{"formula": "NH4Sm(C2O4)(SO4)·H2O", "sg": "P2_1/c", "xc": "r2SCAN+rVV10", "principal component of the electric field gradient at the nitrogen site [×10²¹ V/m²]": -0.81, "asymmetry parameter η of the N EFG tensor": 0.43, "magnitude of e²qQ/h at the N site [MHz]": 0.401, "highest zero-field quadrupole resonance frequency of the N nuclei [MHz]": 0.344, "principal component of the electric field gradient at the sulfur site [×10²¹ V/m²]": -1.11, "asymmetry parameter η of the S EFG tensor": 0.86}
{"formula": "orthorhombic NaClO4", "sg": "Cmcm", "xc": "r²SCAN", "principal component of the electric field gradient at the sodium site [×10²¹ V/m²]": -0.36, "asymmetry parameter η of the Na EFG tensor": 0.65, "magnitude of e²qQ/h at the Na site [MHz]": 0.912, "highest zero-field quadrupole resonance frequency of the Na nuclei [MHz]": 0.487, "principal component of the electric field gradient at the chlorine site [×10²¹ V/m²]": 0.69, "asymmetry parameter η of the Cl EFG tensor": 0.58}